tetragonal LaOF, (100) facet, LaOF-terminated, with LaOF beneath by r²SCAN => surface energy σ 0.92 J m-2
NbW2Mo3 (Cmmm), (010) facet, film thickness 9.5 Å by r²SCAN => surface energy σ 4.20 J m-2
TmIr3B2 (P6/mmm), (0001) facet, terminated by a half-occupied layer of TmB2, with 3 Ir beneath by r²SCAN => surface energy σ 2.40 J m-2
Ba24CrSi7O40 (I-4m2), (101) facet by r²SCAN => surface energy σ 0.99 J m-2
ZrPtGe (Pnma), (001) facet, film thickness 7.7 Å by MACE-MPA-0 (machine-learned potential) => surface energy σ 1.85 J m-2
YB4 (P4/mbm), (101) facet, film thickness 5.2 Å by r²SCAN => surface energy σ 2.39 J m-2
MgIn2O4 (P4122), (001) facet by r²SCAN => surface energy σ 1.42 J m-2
chalcopyrite CdGeP2, (211) facet by r2SCAN+rVV10 => surface energy σ 0.95 J m-2